Calculated properties

* LaAlGe in I41md: LDA cell volume 267.7 Å³, number of formula units Z 4